Simulation summary

compound	space group	theory	result
hexagonal Rb2Zn2PAs	P-6m2	PET-OMat-S (machine-learned potential)	unit cell volume 169.9 Å³; number of formula units Z 1
double perovskite Cs2AgSbBr6	Fm-3m	DFT-PBE	volume of the unit cell 1471 Å³; number of atoms in the cell 40; volume per atom 36.78 Å³
trigonal Ga3P2Sb	P3m1	DFT-PBEsol	unit-cell volume 136.5 Å³; number of atoms in the cell 6
orthorhombic In2PAs	Pmn2_1	DFT (LDA)	cell volume V 206.7 Å³; number of formula units Z 2
MgPtZn	Amm2	r2SCAN+SOC	unit-cell volume (Z = 4) 181.4 Å³; volume per atom 15.12 Å³
trigonal SnCdTe2	P3m1	DFT (LDA)	cell volume V (8 atoms) 271.5 Å³
rhombohedral Hf2MoAl3	R-3m	DFT (r2SCAN)	volume of the unit cell (hexagonal axes, 18 atoms) 313.9 Å³
trigonal CsGeO6I	P312	WC	volume of the conventional unit cell (9 atoms) 155.6 Å³